Calculated properties

β-Li$_{2}$SnO$_{3}$ by DFT-r2SCAN -> hydrogenic donor binding energy 26.1 meV, orbit radius of a donor electron in the hydrogenic model 14.3 Å, ε$_{static}$ (point-charge screening) 19.0